Calculated properties

compound & space group & method & energy above hull [meV/atom] & cohesive energy [eV/atom] & states at Fermi level [per eV per atom] & unenhanced Sommerfeld coefficient [mJ/(mol K²)] & density [g/cm³] & formation energy with spin-orbit coupling [eV/atom] \\
\hline
AuHf$_2$Zn$_2$ & P4/mbm & DFT-r2SCAN & 29 & 4.20 & 0.47 & 5.55 & 13 & -0.396 \\